We ran hybrid DFT (HSE06) on LiZnGaO3 (C222) and found that its formation energy is -1.9 eV atom⁻¹.

We ran DFT (PBEsol) on the barium lanthanum lead oxide BaLa2PbO6 (#148) and found that its formation energy is -2.6 eV atom⁻¹.

We ran DFT (r2SCAN) on the nickel palladium sulfide Ni2PdS4 (#227) and found that its formation energy is -0.4 eV atom⁻¹.

We ran rVV10 on Mo2NbS2Se4 (#8) and found that its formation energy is -0.8 eV atom⁻¹.

When Hg4S3Se (Cm) is calculated with PET-OMat-S (machine-learned potential), the formation energy is -0.1 eV atom⁻¹.

When B2CoN2NiY2 (#115) is calculated with WC (remark: doubtful: it includes the strain energy of another functional's geometry), the formation energy is -1.2 eV atom⁻¹.

When Cd2O12S3Tl2 (#198) is calculated with DFT (r2SCAN), the formation energy is -1.5 eV atom⁻¹.

When Ca2Zn2AsS2Cl (Imm2) is calculated with DFT (PBEsol), the formation energy is -1.1 eV atom⁻¹.